Calculated properties

Within PBEsol, Ge1 N2 Zn1 (R-3m, rhombohedral) (remark: doubtful) is found to have a static dielectric constant ε0 of 57.0.

Within r2SCAN and r2SCAN+rVV10, ordered Cd0.75Zn0.25Te (P-43m, cubic) is found to have a static dielectric constant ε0 of 10.5.